Simulation summary

Li2BeCl4 in #82; HSE; theoretical band-gap energy: 7.5 eV
Sr2CoMoO6 in R-3; r2SCAN+rVV10; magnetic moment: 0.0 μ_B/atom